DFT (r2SCAN) gives the Mg$_\text{Hf}$-Si$_\text{Hf}$ complex in ordered Hf$_{0.5}$Zr$_{0.5}$O$_{2}$ (Pc) (atomically ordered alloy) (remark: some electrons of Mg_Hf–Si_Hf(-4) may be the host's own; Mg_Hf–Si_Hf(-4) may not be converged) a (2−/4−) transition level above the valence band of 4.47 eV.

r²SCAN with HSE06 band edges gives S$_\text{i}$ in InPS$_{4}$ (I-4) a (2+/1+) double donor level above the valence band of 0.69 eV, a (2+/1+) double donor level below the conduction band of 2.81 eV, a (1+/0) donor level above the valence band of 0.78 eV, a (1+/0) donor level below the conduction band of 2.71 eV, a (0/2−) transition level above the valence band of 2.89 eV and a (0/2−) transition level below the conduction band of 0.61 eV.